DFT results

When LiSr2Pd2 (space group Immm) is calculated with r2SCAN, the unit cell volume (10 atoms) is 244.6 Å³ and the volume per atom is 24.46 Å³.

When PbTaCSn (space group P3m1) is calculated with PBE, the volume of the conventional unit cell (Z = 1) is 88.34 Å³.

We ran Hartree-Fock on rhombohedral BiAlO3 (space group R3c) (remark: doubtful) and found that its cell volume V (hexagonal axes, Z = 6) is 347.8 Å³ and its volume per atom is 11.59 Å³.

We ran PET-MAD-S 1.6 (machine-learned potential) on KBaSb (space group F-43m) and found that its volume of the conventional unit cell (Z = 4) is 558.0 Å³ and its volume per atom is 46.50 Å³.